| crystal | symmetry | system | method | result |
|---|---|---|---|---|
| SrLa2YIr | P4/mmm, #123 | - | r2SCAN | states at the Fermi level 0.98 per eV per atom |
| Ta10Ga6C | P-31m, #162 | - | r2SCAN | plasma frequency 3.15 eV; rms Fermi velocity 3.34 ×10⁵ m/s; resistivity times mean free path 19.3 ×10⁻¹⁶ Ω m²; lowest plasma frequency 2.10 eV; highest plasma frequency 4.58 eV; resistivity times mean free path along best axis 9.84 ×10⁻¹⁶ Ω m² |
| K2NaInAs2 | Ibam | - | r2SCAN+rVV10 | field gradient Vzz (As) -14.9 ×10²¹ V/m²; field gradient's asymmetry (As) 0.11; quadrupole coupling size (As) 112 MHz; highest NQR line (As) 56.0 MHz |
| LiLa2SbO6 | P2_1/c, #14 | - | r2SCAN | electron Frohlich coupling 3.17; electron polaron binding 203 meV; electron polaron mass 2.2 m_e; mean longitudinal polar phonon 61 meV |
| ZnLa2N2 | I4/mmm, #139 | - | r2SCAN | density of states within about 0.4 eV of the Fermi level 0.333 states/eV per atom; highest zone-centre vibration of the computed cell 484.4 cm⁻¹ |
| RbSrCuF6 | Imma | - | r2SCAN | net magnetic moment 0.00 μB per atom |
| NbNi9As2 | P4/mmm, #123 | - | r2SCAN | log moment slope with log volume 2.02; hydrostatic bulk modulus 202 GPa |
| YRh2Sn | I4/mmm, #139 | (100) face, 4.5 Å thick layer | r2SCAN | surface energy 1.08 J/m² |